First-principles data

* BaZrSe3 [Fddd]: r2SCAN+rVV10 D$_{calc}$ 4.88 g/cc, formation energy with respect to competing phases 180 meV/atom, cohesive energy E$_c$ 5.05 eV per atom
* gold(III) oxide chloride [P2$_1$/c, #14]: HSE computed direct gap E$_g$^dir 1.83 eV
* La$_3$SbSe$_6$ [Pm, #6]: r2SCAN+D4 D$_{calc}$ 4.89 g/cc, formation energy with respect to competing phases 115 meV/atom
* KNaCrN$_2$ [P$\bar{1}$, #2]: r²SCAN formation energy -0.46 eV per atom
* Cs$_2$RhO$_2$ [Immm, #71]: r²SCAN formation energy -1.01 eV per atom
* zinc-blende SnC [F-43m]: GGA-PBE atomic volume 16.5 Å³/atom
* Sr$_2$PI [R$\bar{3}$m, #166]: GLLB-SC computed band gap 3.29 eV
* Ti$_3$Os [Pm$\bar{3}$n, #223]: r²SCAN atomic volume 15.6 Å³/atom